Task: estimate the PBEsol result for TiNbO4 [I-4m2, no. 119] (remark: doubtful: it relaxed to a cell whose proportions differ from the given one's by over 8%).
Answer: cell volume (12 atoms) 145.5 Å³

Task: estimate the r2SCAN result for TiNi2Ga [P4/mmm, no. 123].
Answer: unit cell volume 50.91 Å³, number of formula units Z 1 and volume per atom 12.73 Å³

Task: estimate the SevenNet-0 (machine-learned potential) result for TaW3 [P4/nmm, no. 129].
Answer: volume of the conventional unit cell (Z = 2) 133.0 Å³

Q: What does PBEsol give for CaSnPbCl6 [P312, no. 149]?
A: The conventional cell volume (9 atoms) is 262.0 Å³.

Task: estimate the r2SCAN result for Ag3PdF7 [Cm, no. 8].
Answer: cell volume V 308.7 Å³ and number of atoms in the cell 22

Task: estimate the PET-MAD-S 1.6 (machine-learned potential) result for Na4PNBr2 [P3m1, no. 156].
Answer: volume of the conventional unit cell (Z = 1) 181.6 Å³ and volume per atom 22.70 Å³

Q: What does SevenNet-0+D3(BJ) (machine-learned potential) give for cubic MgZrF6?
A: The unit cell volume (Z = 4) is 522.1 Å³.

Task: estimate the PBE+D4 result for NaSrIn3P4 [P-43m].
Answer: unit cell volume 249.7 Å³, number of formula units Z 1 and volume per atom 27.74 Å³

Task: estimate the PET-OMat-S (machine-learned potential) result for CsPbCO3H [P-6m2, no. 187].
Answer: unit cell volume (Z = 1) 129.8 Å³

Task: estimate the SevenNet-l3i5+D3(BJ) (machine-learned potential) result for TaNbSb2 [Imm2] (remark: doubtful: it relaxed to a cell whose proportions differ from the given one's by over 8%).
Answer: unit cell volume 163.3 Å³ and number of formula units Z 2

Q: What does PET-OMat-S (machine-learned potential) give for cubic Ti2C?
A: The unit cell volume (48 atoms) is 644.5 Å³.

Task: estimate the PBEsol result for Li5PO [P4/mmm].
Answer: conventional cell volume 76.72 Å³ and number of formula units Z 1

Task: estimate the LDA result for MgCdPb2O4 [P4mm, no. 99].
Answer: volume of the conventional unit cell 129.0 Å³, number of formula units Z 1 and volume per atom 16.13 Å³

Task: estimate the PBE+U result for Eu3PtPd6B2 [R-3m, no. 166].
Answer: volume of the unit cell (hexagonal axes, Z = 3) 635.0 Å³

Q: What does LDA give for Al2SiTe [I-42d, no. 122]?
A: The unit cell volume is 409.4 Å³, the number of formula units Z is 4 and the volume per atom is 25.59 Å³.

Task: estimate the r2SCAN result for LiCa3CuO6 [R-3c, no. 167].
Answer: unit cell volume (hexagonal axes) 741.8 Å³, number of formula units Z 6 and volume per atom 11.24 Å³

Task: estimate the SevenNet-l3i5 (machine-learned potential) result for rhombohedral Bi.
Answer: unit cell volume (hexagonal axes, 6 atoms) 221.4 Å³ and volume per atom 36.91 Å³

Task: estimate the HSE06 result for Y2Au2ZnHg2 [Cm].
Answer: volume of the conventional unit cell 304.8 Å³ and number of atoms in the cell 14

Q: What does LDA give for Fe3CoPtNi [P4mm, no. 99]?
A: The volume of the conventional unit cell is 68.78 Å³, the number of formula units Z is 1 and the volume per atom is 11.46 Å³.

Task: estimate the PBEsol result for CaLaZnNbO6 [P1, no. 1].
Answer: unit cell volume (Z = 1) 122.8 Å³

Task: estimate the r2SCAN result for MnFe(CO3)2 [P2/c, no. 13].
Answer: cell volume 199.0 Å³, number of atoms in the cell 20 and volume per atom 9.950 Å³

Task: estimate the r2SCAN result for Pd4GaBi5 [C2/m, no. 12].
Answer: unit-cell volume (20 atoms) 478.4 Å³ and volume per atom 23.92 Å³

Task: estimate the r²SCAN+D4 result for C6FI2N3O6 [C2, no. 5].
Answer: cell volume (Z = 2) 584.7 Å³

Task: estimate the r2SCAN result for W3Re [Cmmm].
Answer: volume of the unit cell (8 atoms) 125.0 Å³ and volume per atom 15.63 Å³